Ni16Zr3Tb5As12 [P-62m, no. 189]
functional: r²SCAN
energy above hull: 0.0 meV/atom
states at Fermi level: 0.50 per eV per atom
unenhanced Sommerfeld coefficient: 42.1 mJ/(mol K²)
density: 8.85 g/cm³